Y4GeP3 (space group No. 221); r²SCAN; wavelength (dip in reflectance) 460 nm; reflectance (dip in reflectance) 29 %
YScPt2Ga2 (space group No. 164); r²SCAN; wavelength (dip in reflectance) 480 nm; reflectance (dip in reflectance) 38 %